First-principles data

| Formula | Symmetry | Functional | Result |
|---|---|---|---|
| tetragonal Ca₃PbS₄ | #123 | DFT-LDA | volume of the unit cell 181.3 Å³; number of atoms in the cell 8; volume per atom 22.66 Å³ |
| tetragonal Au₂InSnBiSb | #115 | PET-MAD-S 1.6 (machine-learned potential) | volume of the unit cell (6 atoms) 157.2 Å³ |
| triclinic C₆H₁₀N₈O₅ | #2 | r²SCAN+rVV10 | volume of the unit cell (Z = 2) 495.9 Å³; volume per atom 8.550 Å³ |
| tetragonal InAl₂P₂N | #119 | r²SCAN | volume of the unit cell (12 atoms) 214.2 Å³ |
| monoclinic Li₃PaSe₄ | #12 | r²SCAN+rVV10 | volume of the unit cell 691.8 Å³; number of atoms in the cell 32 |
| rhombohedral Fe₂Co₃Ni₂ | #160 | r²SCAN | volume of the unit cell (hexagonal axes) 231.0 Å³; number of formula units Z 3 |
| orthorhombic Ba₂Zn₄BiP₃ | #21 | GGA-PBEsol | volume of the unit cell 431.2 Å³; number of atoms in the cell 20 |
| HoCoGa3Ge | I4mm | GGA-PBEsol | volume of the unit cell (24 atoms) 401.3 Å³ |
| monoclinic Bi₂S₂Te | #8 | r²SCAN+D3(BJ) | volume of the unit cell 287.1 Å³; number of atoms in the cell 10; volume per atom 28.71 Å³ |
| ZB InP | - | Vashishta (force field) | volume of the unit cell 202.1 Å³; number of formula units Z 4 |
| monoclinic Zr₂V₂CN | #10 | SevenNet-0 (machine-learned potential) | volume of the unit cell (6 atoms) 84.27 Å³ |
| orthorhombic CuSi₃ | #51 | r²SCAN | volume of the unit cell 1407 Å³; number of formula units Z 20; volume per atom 17.59 Å³ |
| rhombohedral GeTe | - | HSEsol | volume of the unit cell (hexagonal axes) 159.1 Å³; number of formula units Z 3 |
| rhombohedral Li₄MgO₃ | #166 | r²SCAN | volume of the unit cell (hexagonal axes, 24 atoms) 197.5 Å³ |
| CuMo3O10·H2O | Pnma | r²SCAN | volume of the unit cell 833.7 Å³; number of formula units Z 4; volume per atom 12.26 Å³ |
| triclinic AlIn₂Se₃ | #1 | SevenNet-0+D3(BJ) (machine-learned potential) | volume of the unit cell (Z = 2) 337.1 Å³; volume per atom 28.09 Å³ |
| cubic Rb₂PbZnF₆ | #225 | GGA-PBEsol | volume of the unit cell (40 atoms) 694.1 Å³; volume per atom 17.35 Å³ |
| rhombohedral Ti₂V₂W₃ | #166 | DFT-LDA | volume of the unit cell (hexagonal axes, 21 atoms) 307.1 Å³ |
| tetragonal Ba₂Mn₂CuAlAs₄ | #115 | r²SCAN | volume of the unit cell (Z = 1) 227.2 Å³ |
| LaAuSb | P63/mmc | r²SCAN | volume of the unit cell 326.0 Å³; number of formula units Z 4 |
| tetragonal SrTi₂Nb₂O₆ | #123 | r²SCAN | volume of the unit cell 134.3 Å³; number of formula units Z 1 |
| monoclinic Pd₂AuGaO₅ | #12 | r²SCAN | volume of the unit cell 1679 Å³; number of atoms in the cell 144 |
| tetragonal In₂GaAl₃P₆ | #115 | GGA-PBEsol | volume of the unit cell 263.0 Å³; number of atoms in the cell 12 |
| rhombohedral Sr₃Au₈Bi | #160 | r²SCAN | volume of the unit cell (hexagonal axes) 813.2 Å³; number of atoms in the cell 36 |
| trigonal CaCu₂S₂ | #164 | r²SCAN | volume of the unit cell 85.47 Å³; number of atoms in the cell 5 |
| orthorhombic GaAlAs₂ | #26 | DFT-LDA | volume of the unit cell (8 atoms) 178.1 Å³; volume per atom 22.26 Å³ |
| hexagonal ScHf₅ | #189 | r²SCAN | volume of the unit cell 134.7 Å³; number of formula units Z 1 |
| matlockite-type CaFI | P4/nmm | GGA-PBE | volume of the unit cell 160.2 Å³; number of formula units Z 2 |
| monoclinic RbAg₂HfF₈ | #12 | r²SCAN | volume of the unit cell (24 atoms) 442.1 Å³ |
| trigonal CaH₂S₂ | #164 | PET-OMat-S+D3(BJ) (machine-learned potential) | volume of the unit cell (5 atoms) 92.19 Å³ |
| tetragonal Rb₂AuTl | #139 | r²SCAN | volume of the unit cell (8 atoms) 308.6 Å³ |
| LiMgN | Pnma | GGA-PBEsol | volume of the unit cell (12 atoms) 124.2 Å³ |